Calculated properties

DFT-LDA run on CsTiO6Cl (space group P312) finished: unit-cell volume = 132.0 Å³, number of formula units Z = 1
r2SCAN meta-GGA run on YGa (space group Pm-3m) finished: unit-cell volume = 45.34 Å³, number of formula units Z = 1, volume per atom = 22.67 Å³
MACE-MPA-0 (machine-learned potential) run on β-quartz SiO2 finished: unit-cell volume (Z = 3) = 125.9 Å³
SevenNet-l3i5 (machine-learned potential) run on Fe2CuCo2NiGa2 (space group P-4m2) finished: unit-cell volume (Z = 1) = 95.14 Å³
rev-vdW-DF2 run on Tl2AsGeH (space group P21/m) finished: unit-cell volume (Z = 2) = 237.9 Å³
GGA-PBEsol run on cubic perovskite KNiF3 finished: unit-cell volume (Z = 1) = 64.16 Å³, volume per atom = 12.83 Å³
MACE-MPA-0 (machine-learned potential) run on Ba2ZnN2 (space group I4/mmm) finished: unit-cell volume = 229.3 Å³, number of atoms in the cell = 10
vdW-DF-cx run on CsCdCO3H (space group P-6m2) finished: unit-cell volume = 108.3 Å³, number of formula units Z = 1
r²SCAN+rVV10 run on Rb2ScAlF8 (space group I4/mmm) finished: unit-cell volume (24 atoms) = 373.4 Å³
r2SCAN meta-GGA run on V4AsPN2 (space group P-6m2) finished: unit-cell volume = 92.24 Å³, number of atoms in the cell = 8
GGA-PBE run on ScS (space group Immm) finished: unit-cell volume = 71.18 Å³, number of atoms in the cell = 4, volume per atom = 17.80 Å³
revTPSS run on CrB-type ScSi finished: unit-cell volume (Z = 4) = 142.4 Å³
r2SCAN meta-GGA run on WCu4 (space group I4/mmm) finished: unit-cell volume = 124.3 Å³, number of atoms in the cell = 10
r2SCAN meta-GGA run on Sr2Ag4In3Al (space group P-4m2) finished: unit-cell volume = 245.2 Å³, number of atoms in the cell = 10
r2SCAN meta-GGA run on La3MgN (space group Pm-3m) finished: unit-cell volume (Z = 1) = 139.2 Å³
PET-OMAD-S (machine-learned potential) run on AgCu2Au (space group P3m1) finished: unit-cell volume = 57.43 Å³, number of formula units Z = 1
PET-OMAD-S (machine-learned potential) run on ZnSnAsSb (space group Cc) finished: unit-cell volume (Z = 4) = 445.5 Å³, volume per atom = 27.84 Å³
HSE06 hybrid DFT run on alpha-quartz GeO2 (space group P3121) finished: unit-cell volume = 126.6 Å³, number of atoms in the cell = 9
DFT-LDA run on TiTe3 (space group P21/m) finished: unit-cell volume (Z = 2) = 202.4 Å³
rev-vdW-DF2 run on NbW3Te8 (space group P-6m2) finished: unit-cell volume = 311.7 Å³, number of atoms in the cell = 12
GGA-PBE run on cubic K2HfCl6 finished: unit-cell volume = 1069 Å³, number of atoms in the cell = 36
SCAN run on LiScS2 (space group R-3m) finished: unit-cell volume (hexagonal axes, 12 atoms) = 214.7 Å³
PET-OMat-S (machine-learned potential) run on 15R-ZnS finished: unit-cell volume (hexagonal axes) = 606.7 Å³, number of formula units Z = 15
r²SCAN+rVV10 run on CsPtGe2Sb (space group I4mm) finished: unit-cell volume (10 atoms) = 244.7 Å³